DFT results

Compound & Space group & Theory & Remark & Result \\
\hline
Fe1 O8 P2 Si1 & No. 12 & r²SCAN+U & - & magnetic moment per formula unit 0.00 μB \\
Tutton salt Rb2Mn(SO4)2·6H2O & - & r²SCAN+U & - & magnetic moment 5.00 μB per formula unit \\
cochromite (cobalt chromite) & - & r²SCAN0 & - & total magnetic moment 3.00 μB per formula unit \\
Sr2NBr (strontium nitride bromide) & No. 166 & r²SCAN+rVV10 & - & magnetic moment 0.00 μB per formula unit \\
K2WO4 (potassium tungstate) & No. 12 & r²SCAN & - & total magnetic moment 0.00 μB per formula unit \\
Li1 Mg1 O4 Ta1 & No. 63 & HSE & - & total magnetic moment per formula unit 0.00 μB \\
K1 Mo2 O8 Pr1 & No. 15 & HSE & 4f moments left out & net moment per formula unit 0.00 μB \\
B2 Bi1 F3 O3 & No. 1 & HSE & - & net magnetic moment per formula unit 0.00 μB \\
Li1 Rb3 S8 U3 & No. 166 & r²SCAN+rVV10 & - & total spin moment 6.0 μB per formula unit \\
Mo1 V1 Zr2 & No. 166 & HSE & - & magnetic moment 0.00 μB/formula unit \\
Cu6 La1 O8 Tl1 & No. 225 & r²SCAN+U & - & magnetic moment 0.00 μB per formula unit \\
Ag1 F6 Ni1 Pd1 & No. 102 & r²SCAN+U & - & net moment 1.00 μB per formula unit \\
K3PuSb2Se6 & C2/m & r²SCAN+rVV10 & - & magnetic moment 0.00 μB per formula unit \\
Sc3Rh3P2S & P-62m & r²SCAN & - & magnetic moment per formula unit 0.00 μB \\
B6 Li1 Y2 & No. 51 & r²SCAN & - & net moment per formula unit 0.00 μB \\
Fe3PdC & Pm-3m & rSCAN & - & net moment per formula unit 8.68 μB \\